DFT results

## Mg2Sn3O8 [P63mc]
DFT-r2SCAN results
number of electrons in occupied 5s states per Sn atom: 0.7
centre of gravity of the occupied Sn 5s states with respect to the top of the valence band: -6.04 eV
number of electrons in occupied 5p states per Sn atom: 0.9
centre of gravity of the occupied Sn 5p states with respect to the top of the valence band: -3.46 eV
number of electrons in occupied 2p states per O atom: 5.1
centre of gravity of the occupied O 2p states with respect to the top of the valence band: -2.06 eV

## 4H-SiC, Mg_Si–P_Si complex
DFT-r2SCAN results
pairing energy (Mg_Si^{0} + P_Si^{+1} ⇌ (Mg_Si–P_Si)^{+1}, positive if bound): 0.25 eV
pairing energy (Mg_Si^{-1} + P_Si^{+1} ⇌ (Mg_Si–P_Si)^{0}, positive if bound): 0.62 eV
pairing energy (Mg_Si^{-2} + P_Si^{+1} ⇌ (Mg_Si–P_Si)^{-1}, positive if bound): 0.99 eV

## CuInAl3GaO8 [R3m], -1.5% biaxial (0001) strain at constant perpendicular cell length
DFT-PBEsol results
remark: doubtful: the gap is so narrow that the bands may be crossed or inverted
computed minimum vertical band gap: 0.092 eV

## SrRhO6I [P312], Cu_i^{0} center, supercell size: 27 atoms, reference: pure elements
DFT-HSE06 results
remark: doubtful: it includes the strain energy of another functional's geometry
energy of formation: 3.07 eV

## Y2MgFeC [P4/mmm]
DFT-r2SCAN results
interband ε2 at 0.5 eV: 40
interband ε2 at 0.75 eV: 30
interband ε2 at 1 eV: 16
interband ε2 at 1.25 eV: 12
interband ε2 at 1.5 eV: 13
interband ε2 at 2 eV: 19

## Y2SnSe4 [C2/m]
r²SCAN+rVV10 results
mean atomic volume: 29.2 Å³/atom

## YMnAl [Imma]
DFT-r2SCAN results
maximum sphere-projected spin moment: 3.82 μ_B
average spin splitting in the highest 1 eV of occupied states: 0.174 eV
average spin splitting in the lowest 1 eV of unoccupied states: 0.17 eV
maximal spin polarization P of the charge current: 58 %
min E(other magnetic orders) − min E(altermagnetic orders): 34 meV per magnetic atom

## GaAs/In0.3125Al0.1875Ga0.5As on GaAs(001)
HSE06 + SOC results
ΔEc (In0.3125Al0.1875Ga0.5As relative to GaAs): -0.0552 eV
ΔEv (GaAs relative to In0.3125Al0.1875Ga0.5As): -0.0127 eV
computed band gap of GaAs: 1.30 eV
computed band gap of In0.3125Al0.1875Ga0.5As: 1.24 eV

## Ca3In2Si3O12 [Ia-3d], P_Si center, in the growth regime where the defect forms most readily
r²SCAN with HSE06 band edges results
remark: further charges may be stable
E_form (EF at midgap): -0.24 eV

## Mg3PdPt2Ga3 [P-62m]
DFT-r2SCAN results
Bader volume averaged over Mg sites: 5.6 Å³
Bader volume averaged over Pd sites: 22.4 Å³
Bader volume averaged over Pt sites: 28.4 Å³
Bader volume averaged over Ga sites: 16.9 Å³

## Ba4Nb2O9 [P63/m], (0001)-oriented surface, half a layer of Ba termination above 3 O, from the bulk band edges
DFT-r2SCAN results
VBM depth below vacuum: 3.48 eV

## In2MoO4(TeO3)2 [P21/c], V_O center, Wyck. 4e, frac. coords [0.39, 0.58, 1.0]
r²SCAN+rVV10 with HSE06 band edges results
remark: further charges may be stable
(+1/+2) charge transition level above the VBM: 1.95 eV
(+1/+2) charge transition level below the CBM: 1.97 eV

## Hg5STe4 [Imm2], biaxially strained by +1% in the (010) plane
Stillinger-Weber (force field) results
mean atomic volume: 32.0 Å³/atom

## Bi5S8 [F-43m], O_S center (3-fold site), 1 of 16 replaced
HISS results
remark: doubtful: the cells may differ in a second way, such as a distortion that only some of them made, so their differences needn't come from the stated change
DOS within ~0.4 eV of EF: 0.053 states/eV per atom

## KAg3Sn4Si6As12 [R3m], temperature: 300, bands: hse06, carriers: holes, doping: 19
strained cells' levels (r²SCAN, without spin-orbit coupling) results
DP constant for holes: 0.7 eV

## stannite Cu2CdGeSe4 [I-42m], Al on Ge's site, in the growth that favours it most
r²SCAN with HSE06 band edges results
E_form (EF at midgap): 0.49 eV

## rhombohedral Sb(01-15)/orthorhombic Sr2Si(001)
r²SCAN+rVV10 results
remark: this method failed a lab check: work of separation
work of separation: 0.97 J/m²

## LiCuHfSeS2 [Cmcm]
DFT-r2SCAN results
ΔEf: -1.29 eV per atom

## CdSe0.743S0.257 [F-43m], random alloy
DFT-HSE06 results
computed E_gap with SO coupling: 1.55 eV
computed band-gap bowing: 0.18 eV

## TaN2F4 [P-1]
rVV10 results
lowest zone-center optical phonon frequency (negative if imaginary): 26.59 cm-1

## Mg2CuAg [P4/mmm]
DFT-r2SCAN results
400–700 nm absorption cross section per volume of a sphere in water in the small-particle limit: 12 μm²/μm³
700–1350 nm absorption cross section per volume of a sphere in water in the small-particle limit: 3.1 μm²/μm³

## La6As5S [C2/m]
r²SCAN+rVV10 results
interband ε2 at 3 eV: 7.5
interband ε2 at 5 eV: 7.7

## CeSiO4 [I41/amd], electrons
r²SCAN + SOC results
remark: The undoped crystal's own electrons and holes change the coefficient by 10 μV/K or more up to 10¹⁸ per cm³ at 900 K, and the second set's often at heavier doping and lower temperature too. Those values hang on the gap, and on giving electrons and holes the same relaxation time. r2SCAN usually makes a gap too narrow. HSE06 gives these bands a gap of 3.09 eV; The electrons are so heavy that they may hop rather than move in bands, which the calculation assumes
peak τ-scaled power factor σS²/τ at 300 K: 6.0 ×10¹⁰ W/(m K² s)
peak τ-scaled power factor σS²/τ at 600 K: 4.3 ×10¹⁰ W/(m K² s)
peak τ-scaled power factor σS²/τ at 900 K: 3.2 ×10¹⁰ W/(m K² s)

## La2Pd2GeSb [P-6m2]
DFT-r2SCAN results
ωp: 3.09 eV
root mean square (RMS) electron velocity on the Fermi surface: 4.37 ×10⁵ m/s
bulk resistivity × electron mean free path: 26.5 ×10⁻¹⁶ Ω m²
lowest plasma frequency ωp: 1.17 eV
plasma frequency along the direction where it is highest: 3.70 eV
best-axis ρλ: 19.3 ×10⁻¹⁶ Ω m²